Calculated properties

| compound | space group | theory | result |
|---|---|---|---|
| V4WIr5 | P4/mmm | TPSS | electronic DOS in a window of about ±0.2 eV centered on the Fermi energy 0.974 states/eV per atom |
| Mn2Ga2Sn | P-3m1 | GGA-PBEsol | electronic DOS in a window of about ±0.2 eV centered on the Fermi energy 0.547 states/eV per atom; spin polarization near the Fermi level 2.88 %; maximum site-projected spin moment 2.196 Bohr magnetons |